Computed values

When ordered In0.5Ga0.5N (space group R3m) (at 16 GPa) is calculated with PET-OMAD-S (machine-learned potential), the V/N is 12.3 Å³ per atom. When HfVMn4 (space group R3m) is calculated with r2SCAN, the real part of the dielectric constant at a wavelength of 633 nm is 4.4 and the ε2 at 633 nm is 28. When LaY3In2 (space group Pmc2_1) is calculated with r2SCAN, the logarithmic derivative of the magnetic moment with respect to volume is 0.15 and the bulk modulus (K) is 50.0 GPa. When Ba3ScAl2O8 (space group C2/m) is calculated with r2SCAN, the energy above the ground-state hull is 53 meV per atom, the crystal binding energy relative to isolated atoms is 6.02 eV/atom and the mass density is 5.05 g/cc. When a Se vacancy defect (Vac_Se) in TeSe (space group P1) (site 1a at 0.5 0.23 0.68) is calculated with r2SCAN+rVV10 with HSE06 band edges (remark: further charges may be stable), the unpaired electron count at charge +2 is 0.00, the unpaired electron count at charge 0 is 0.00, the unpaired electron count at charge -1 is 1 and the unpaired electron count at charge -2 is 0.00. When Ta6Ni16Si7 G phase is calculated with r2SCAN, the elastic stiffness constant C11 is 426 GPa, the elastic stiffness constant C12 is 161 GPa and the elastic stiffness constant C44 is 130 GPa. We ran rev-vdW-DF2 on Au2ScF5 (space group Immm) (at 6 GPa) and found that its density of states within about 0.2 eV of the Fermi energy is 0.253 states/eV per atom. We ran r2SCAN+U on Ni4Ta2O9 (space group P-3c1) and found that its rigidity modulus is 77 GPa and its Young's modulus (Y) is 204 GPa. When Cd2MnTe3 (space group P3m1) is calculated with r2SCAN+rVV10, the formation energy is -0.52 eV/atom. We ran r2SCAN on TaCo3Al2 (space group P4/mmm) and found that its density of states within about 0.4 eV of the Fermi energy is 0.500 states/eV per atom and its largest normal-mode wavenumber at the simulation cell's Brillouin-zone center is 409.7 1/cm. When ordered Mg0.6Hg0.4Se (space group I-4m2) is calculated with r2SCAN+rVV10, the mass density is 5.31 g/cc, the E_compound − E_competing phases is 29 meV per atom and the crystal binding energy relative to isolated atoms is 2.99 eV/atom. When B2F4 (tetrafluorodiborane) (space group P2_1/c) is calculated with r2SCAN+rVV10, the electron DOS effective mass is 2.3 m_0, the conduction band effective density of states Nc at room temperature is 8.9e+19 per cm³, the energy of the next conduction band above the lowest one is 0.84 eV, the effective hole mass is 3.7 m_0, the mdh* is 10 m_0 and the hole effective density of states (Nv) at room temperature is 7.9e+20 per cm³. When FeRhGe2 (space group Pmc2_1) is calculated with r2SCAN, the EFG tensor eigenvalue Vzz for Fe is 4.74 ×10²¹ V/m², the (Vxx − Vyy)/Vzz at the Fe site is 0.16, the EFG tensor eigenvalue Vzz for Rh is 3.71 ×10²¹ V/m² and the (Vxx − Vyy)/Vzz at the Rh site is 0.44. When I-42m Ag2BaGeS4(001) with a P6/mmm TiB2(10-12) overlayer is calculated with r2SCAN+rVV10 (remark: this method failed a lab check: work of separation), the interfacial work of separation is 2.32 J m-2. We ran r2SCAN on CaRuC (space group P4/nmm) and found that its density of states within about 0.2 eV of the Fermi energy is 0.417 states/eV per atom. When NaLuCu2P2 (space group P-3m1) is calculated with r2SCAN, the spectral position of the reflectivity minimum is 410 nm and the reflectance R(λ_dip) is 30 %.